First-principles data

formula	symmetry	functional	result
cubic Ag1 Am1 Fr2 I6	Fm-3m, cubic	r²SCAN+rVV10	mean Bader basin volume (Fr) 47.7 Å³; mean Bader basin volume (Ag) 19.7 Å³; mean Bader basin volume (Am) 22.2 Å³; mean Bader basin volume (I) 50.3 Å³
orthorhombic Ca5 F2 N4 Ta1	Amm2, orthorhombic	DFT-r2SCAN	mean Bader basin volume (Ca) 13.6 Å³; mean Bader basin volume (Ta) 12.5 Å³; mean Bader basin volume (N) 19.1 Å³; mean Bader basin volume (F) 14.9 Å³
Sr3In2Bi3	Cmcm	r²SCAN+rVV10	mean Bader basin volume (Sr) 22.1 Å³; mean Bader basin volume (In) 34.4 Å³; mean Bader basin volume (Bi) 44.8 Å³
monoclinic Ag3 Cl2 F6 Pu1	C2/m, monoclinic	r²SCAN+U	mean Bader basin volume (Ag) 21.6 Å³; mean Bader basin volume (Pu) 14.9 Å³; mean Bader basin volume (Cl) 29.2 Å³; mean Bader basin volume (F) 15.3 Å³